Simulation summary

[HSE06 with r2SCAN's spin-orbit shift] PtSeTe/MoSSe vdW heterojunction: calculated bandgap of MoSSe = 1.94 eV, calculated bandgap of PtSeTe = 1.13 eV
[r2SCAN+rVV10 with HSE06 band edges] Cu3TaTe4 (space group P-43m), interstitial Ta, in the growth that favours it most: defect formation energy of the +3 charge state for E_F at the valence band edge = 1.22 eV, defect formation energy of the +2 charge state for E_F at the valence band edge = 1.27 eV, defect formation energy of the +1 charge state for E_F at the valence band edge = 1.76 eV, defect formation energy of the 0 charge state for E_F at the valence band edge = 2.90 eV, defect formation energy of the -1 charge state for E_F at the valence band edge = 4.37 eV
[the study of a defect (r2SCAN+rVV10, along one configuration coordinate)] AlGa2ZnLi3S7 (space group #1), phosphorus replacing sulfur: width of the acceptor-related luminescence band at room temperature = 0.40 eV, defect Huang-Rhys factor S = 14.5
[mBEEF] GdH3 (gadolinium(III) hydride) (space group #194), (0001) in-plane biaxial strain of -2%: density of electronic states g(E) within roughly 0.2 eV on either side of the Fermi level = 0.019 states/eV per atom, largest local spin magnetic moment μ_spin = 6.847 μB, E_strained − E_unstrained = 6.876 meV atom⁻¹, mean in-plane stress (negative in compression) = -5.058 GPa
[r2SCAN meta-GGA] GaYGe (space group #109): EFG V_zz (Ge) = -5.24 ×10²¹ V/m², asymmetry parameter of the electric field gradient at Ge = 0.37, Ge quadrupolar coupling constant C_Q (absolute value) = 24.8 MHz, highest Ge NQR frequency = 4.09 MHz
[r2SCAN meta-GGA] Ta6NbMo5 (space group Cmmm): absorption cross section per unit volume of a small sphere in water from 400 to 700 nm = 13 μm²/μm³, absorption cross section per unit volume of a small sphere in water from 700 to 1350 nm = 4.2 μm²/μm³
[r2SCAN meta-GGA] Ta3ReRu (space group P4/mmm): Ru quadrupolar coupling constant C_Q (absolute value) = 45.7 MHz, highest Ru NQR frequency = 13.7 MHz
[r2SCAN+rVV10] BaGa2SiSe6 (space group P1), at 300 K: frequency at which the normalised accumulated lattice thermal conductivity for 100 nm crystallites reaches 50% = 33 cm-1, frequency at which the normalised accumulated lattice thermal conductivity for 100 nm crystallites reaches 90% = 110 cm-1